Computed values

According to r2SCAN, ZrNb2O7 (Cm) has a mass density of 4.54 g/cm^3, a formation energy ΔEcp relative to the most competing phases of 41 meV atom⁻¹ and an atomisation energy per atom of 6.95 eV/atom. According to HSE06, LiCoC2O6 (R-3) has a theoretical E_gap of 4.24 eV. At the HISS level, a neutral Cs-site vacancy (V_{Cs}) (10-fold site) in Cs4SSe (R-3m) (24-atom cell) shows a theoretical widest gap in the density of states around EF of 2.746 eV, a total spin magnetic moment of the cell of 1 μB and a largest single-site spin moment (m_max) of 0.492 μB. According to HSE06 with spin–orbit coupling, PtTaS5 (Cmcm) has an intrinsic thermopower at room temperature of 1 μV/K and an intrinsic thermopower at 600 K of 3 μV/K.